Calculated properties

Crystal & Symmetry & Functional & Result \\
\hline
Sr3Ga4O9 & P-1 & DFT-r2SCAN & E_hull 0.0 meV per atom; E_coh 5.19 eV per atom; density 4.70 g/cm³ \\
GaAlCrF6 & C2, monoclinic & r²SCAN+U & E_hull 162 meV per atom; density 3.24 g/cm³ \\
AlSb2Se2Cl4 & P-1, triclinic & r²SCAN+rVV10 & E_hull 0.0 meV per atom; E_coh 3.32 eV per atom; density 3.63 g/cm³; spin-orbit-corrected formation energy per atom -1.095 eV per atom \\
Ac3O4Br & Cmcm, orthorhombic & DFT-r2SCAN & E_hull 11 meV per atom; E_coh 6.39 eV per atom; density 7.38 g/cm³; spin-orbit-corrected formation energy per atom -3.476 eV per atom \\
Ca9Fe2N8 & C2/m, monoclinic & DFT-r2SCAN & E_hull 61 meV per atom; E_coh 4.38 eV per atom; density 2.98 g/cm³ \\
PuBr2Cl6 & C2/c & r²SCAN+rVV10 & E_hull 62 meV per atom; E_coh 2.81 eV per atom; density 3.63 g/cm³; spin-orbit-corrected formation energy per atom -1.208 eV per atom \\
InNp2F8 & C2/m & r²SCAN+U & E_hull 117 meV per atom; density 7.03 g/cm³ \\
SnIrSe & P21/c, monoclinic & DFT-r2SCAN & E_hull 11 meV per atom; E_coh 4.76 eV per atom; density 10.59 g/cm³; spin-orbit-corrected formation energy per atom -0.445 eV per atom \\
orthorhombic Li2FeCl4 & Imma, orthorhombic & r²SCAN+U & E_hull 0.0 meV per atom; density 2.50 g/cm³ \\
BiAuO3 & Pbcm, orthorhombic & DFT-r2SCAN & E_hull 5 meV per atom; E_coh 3.60 eV per atom; density 10.16 g/cm³; spin-orbit-corrected formation energy per atom -0.676 eV per atom \\
Zn5Se4S & P3m1, trigonal & DFT-r2SCAN & E_hull 12 meV per atom; E_coh 2.91 eV per atom; density 5.07 g/cm³ \\
BaSrTe4 & P4/nbm, tetragonal & r²SCAN+rVV10 & E_hull 14 meV per atom; E_coh 3.75 eV per atom; density 5.58 g/cm³; spin-orbit-corrected formation energy per atom -1.382 eV per atom \\